DFT results

1. ordered W₀.₂₅Mo₀.₇₅S₂ (P6̄m2): r2SCAN+rVV10 highest phonon frequency 473 cm-1, mean phonon frequency 293 cm-1, Debye temperature of the mean phonon frequency 563 K, widest phonon gap 44 cm-1, zero point energy 54.6 meV/atom, isochoric specific heat at 298 K 0.343 J/(g K)
2. Sc3Ni2Si3 (Cmcm): DFT-r2SCAN highest phonon frequency 398 cm-1, mean phonon frequency 235 cm-1, Debye temperature of the mean phonon frequency 451 K, widest phonon gap 14 cm-1, zero point energy 43.7 meV/atom, isochoric specific heat at 298 K 0.528 J/(g K)
3. SrAg(SO₄)₂ (P1̄): DFT-r2SCAN highest phonon frequency 1205 cm-1, highest longitudinal phonon frequency at gamma 1201 cm-1, mean phonon frequency 459 cm-1, Debye temperature of the mean phonon frequency 880 K, widest phonon gap 324 cm-1, zero point energy 85.3 meV/atom
4. CdGe₂O₅ (P1̄): DFT-r2SCAN highest phonon frequency 888 cm-1, mean phonon frequency 388 cm-1, Debye temperature of the mean phonon frequency 744 K, widest phonon gap 48 cm-1, zero point energy 72.2 meV/atom, isochoric specific heat at 298 K 0.434 J/(g K)